Simulation summary

| formula | space group | experiment | method | formation energy [eV atom⁻¹] |
|---|---|---|---|---|
| Pd₄HgPb₇ | No. 215 | - | r²SCAN | -0.20 |
| Ca₃B₂N₄ | No. 148 | Ca3B2N4 (phase not stated): formation enthalpy -1062.1 kJ/mol, or -1.2231 eV/atom (298 K, oxide melt solution calorimetry) | r²SCAN | -1.34 |
| Ca₂AsBr | No. 166 | - | PBEsol+D3 | -1.83 |
| CrAsO₄ | No. 65 | CrAsO4 (phase not stated): formation enthalpy -1062.1 kJ/mol (298.15 K) | r²SCAN | -1.78 |
| Hf₃Co₂PdSn₃ | No. 189 | - | r²SCAN | -0.40 |
| LiLaI₄ | No. 88 | - | r²SCAN+rVV10 | -1.60 |
| Li₄Cu₂Se₃ | No. 44 | - | r²SCANh | -1.02 |
| TaNb₂C₃ | No. 164 | - | GGA-PBE | -0.66 |